Simulation summary

DFT (PBE) gives Cu Σ5(310) with B a boundary energy of -0.149 J/m², a segregation energy of -1.33 eV per solute, a segregation energy of the least bound solute of -1.33 eV and a boundary expansion of 0.477 Å.
DFT (PBE) gives Mo Σ5(210) with C a boundary energy of 0.161 J/m², a segregation energy of the least bound solute of -2.61 eV and a boundary expansion of 0.402 Å.
DFT (PBE) predicts that Ru (101̄1) TB + Hf + Ni has a boundary energy of -0.264 J/m², a work of separation of 4.91 J/m², an embrittling potency of 0.348 eV per solute and a segregation energy of the least bound solute of -0.613 eV.